Calculated properties

crystal  space group  case  theory  remark  result
SrCaO2  R-3m  neutral Sr vacancy, Sr-rich  r2SCAN meta-GGA  -  formation energy before relaxation 8.98 eV; net moment change 1.8 μ_B
arsenopyrite-type RhP$_2$  P2$_1$/c, No. 14  neutral rhodium vacancy (V$_{\mathrm{Rh}}$), Rh-rich  r2SCAN meta-GGA  ends as P on Rh's site beside a vacancy of P  formation energy before relaxation 6.09 eV; net moment change 0.9 μ_B
Ba$_3$Si$_6$O$_9$N$_4$  P3, No. 143  neutral oxygen vacancy (V$_{\mathrm{O}}$), site 3d at 0.39 0.02 0.92, O-rich  r2SCAN meta-GGA  -  formation energy before relaxation 6.15 eV; net moment change 0.0 μ_B
Rb$_2$Os$_3$O$_5$Cl$_7$  C2/c, No. 15  neutral chlorine vacancy (V$_{\mathrm{Cl}}$), site 8f at 0.15 0.44 0.32, Cl-rich  r2SCAN meta-GGA  -  formation energy before relaxation 2.21 eV; net moment change 1 μ_B
LuNb6Cl18  R-3  neutral Lu vacancy, Lu-rich  r2SCAN+rVV10  -  formation energy before relaxation 9.58 eV; net moment change -3 μ_B
BeCdSn2P4  I-4  neutral Cd vacancy, Cd-rich  r2SCAN meta-GGA  -  formation energy before relaxation 3.47 eV
Zr$_6$Cu$_7$Zn$_{16}$  Fm-3m, No. 225  neutral copper vacancy (V$_{\mathrm{Cu}}$), site 4a at 0 0 0, Cu-rich  r2SCAN meta-GGA  -  formation energy before relaxation 1.08 eV; net moment change 0.0 μ_B
thiospinel CoRh$_2$S$_4$  Fd-3m, No. 227  neutral sulfur vacancy (V$_{\mathrm{S}}$), S-rich  r2SCAN meta-GGA  -  formation energy before relaxation 3.20 eV; net moment change 0.0 μ_B